Lu8Zr5O22 (space group No. 38); r²SCAN0; mean atomic volume: 16 Å³ per atom
C14H18N4O4 (space group No. 14); r²SCAN+rVV10; hull distance: 159 meV atom⁻¹; cohesive energy per atom: 4.81 eV per atom; D_calc: 1.52 g/cc
TiV5 (space group No. 12); r²SCAN; distance between nearest vanadium atoms: 2.60 Å; Ti–V nearest-neighbor distance: 2.65 Å
FeRu6Zn (space group No. 123); GGA-PBEsol; mean atomic volume: 13 Å³ per atom
Ti10OsSb5 (space group No. 97); r²SCAN; G: 65 GPa; Young's modulus E: 168 GPa
UNiGa (space group No. 189); r²SCAN; D_calc: 11.7 g/cc; vs expt.: density = 11.6 g/cm³ (300 K)
B2 IrAl (space group Pm-3m), holes; HSE06 + SOC; S at carrier concentration 1e+18 cm⁻³ and T = 600 K: -6 uV/K; S at carrier concentration 1e+19 cm⁻³ and T = 600 K: -6 uV/K; S at carrier concentration 1e+20 cm⁻³ and T = 600 K: -6 uV/K; S at carrier concentration 1e+21 cm⁻³ and T = 600 K: -5 uV/K
MoMnRhGe (space group No. 216); r²SCAN; lightness in the CIE L*a*b* color space: 79; CIELAB a*: 0.00; colour coordinate b*: 2; CIELAB chroma C*: 2
CuIrS2 (space group No. 10); r²SCAN shifted to the HSE06 gap; theoretical absorption threshold measured from the band-gap energy: 0.29 eV; energy at which direct absorption first reaches 10 per micrometre: 1.67 eV; optical absorption coefficient for vertical transitions at a wavelength of 589 nm: 23 per μm; photovoltaic efficiency limit of a 0.5 μm film from direct optical transitions: 23.4 %
monoclinic copper(II) niobate, (010) facet, a half-occupied layer of Cu termination above O, O, Nb, O, O, Nb, O, O and Cu, from the bulk band edges; r²SCAN; valence band maximum below the vacuum level: 6.8 eV
HfZnPN (space group R-3m), holes; r²SCAN + SOC (remark: The undoped crystal's own electrons and holes change the coefficient by 10 μV/K or more up to 10¹⁹ per cm³ at 600 K and up to 10²⁰ at 900 K, and the second set's often at heavier doping and lower temperature too. Those values hang on the gap, and on giving electrons and holes the same relaxation time. r2SCAN usually makes a gap too narrow. HSE06 gives these bands a gap of 0.78 eV); maximum S²σ/τ at 300 K for abs(S) ≥ 100 μV/K: 7.3 ×10¹⁰ W/(m K² s)
La2PdGa7 (space group No. 99); r²SCAN; lightness in the CIE L*a*b* color space: 82; CIELAB a*: 0.00; colour coordinate b*: 2; CIELAB chroma C*: 2
Sr2Ni3IrSn4 (space group No. 115); r²SCAN; maximum ρλ over the transport axes: 37.2 ×10⁻¹⁶ Ω m²; degree of spin polarization of the current: 10 %
trirubidium arsenate (space group No. 62); HSE; theoretical E_gap: 5.2 eV
SbRh3 (space group No. 221), (001) in-plane biaxial strain of +1.2%; r²SCAN; softest optical mode frequency at q = 0 (negative if unstable): 106.8 1/cm
Ca4InGe3 (space group No. 25); r²SCAN; real part of the dielectric constant at a wavelength of 633 nm: 9.9; ε″(633 nm): 14
SrCr2(P2O7)2 (space group No. 2); HSE; theoretical min. direct gap: 4.68 eV
Ag2CuPTe4 (space group No. 121); HSEsol; theoretical E_gap: 0.2 eV
As2SeS2 (space group No. 14), (110) facet, a half-occupied layer of S termination above As, a half-occupied layer of S, As, S, As, a half-occupied layer of S and Se, from the bulk band edges; HSE; CBM depth below vacuum: 4.2 eV
Sc4HfAl2 (space group R-3m); r²SCAN; hafnium electric field gradient (Vzz): -4.36 ×10²¹ V/m²; hafnium electric field gradient (EFG) asymmetry parameter: 0.00; magnitude of CQ(Hf): 356 MHz; Hf NQR frequency ν_NQR (highest line): 76.2 MHz; aluminum electric field gradient (Vzz): 0.65 ×10²¹ V/m²; aluminum electric field gradient (EFG) asymmetry parameter: 0.00
Cd2NiO3 (space group P-3m1), spins tetrahedral; DFT-LDA; theoretical E_gap: 0.0 eV
Ba2PtAu3Ga4 (space group P-4m2); r²SCAN; barium electric field gradient (Vzz): 0.16 ×10²¹ V/m²; magnitude of CQ(Ba): 0.931 MHz; Ba NQR frequency ν_NQR (highest line): 0.465 MHz
SrFe(PO4)F2 (space group No. 14); r²SCAN+U; bulk modulus: 94 GPa
ordered Cs0.5Rb0.5InI3 (space group No. 146); r²SCAN+rVV10; cesium electric field gradient (Vzz): 2.02 ×10²¹ V/m²; cesium electric field gradient (EFG) asymmetry parameter: 0.00; magnitude of CQ(Cs): 0.168 MHz; Cs NQR frequency ν_NQR (highest line): 0.036 MHz; rubidium electric field gradient (Vzz): 1.20 ×10²¹ V/m²; rubidium electric field gradient (EFG) asymmetry parameter: 0.00